Simulation summary

When BiMnS2Cl in Pnma is calculated with r²SCAN, the maximum spin moment within an atomic sphere is 4.34 μ_B and the energy by which the best altermagnetic configuration is favored over the best non-altermagnetic one is -4.1 meV per magnetic atom.